| crystal | space group | system | method | M_tot(host cell + one Mg atom) − M_tot(host cell) [Bohr magnetons] |
|---|---|---|---|---|
| CuPd3Ca4 | Pmm2, orthorhombic | Mg interstitial (Mg_i) | r2SCAN | 0.00 |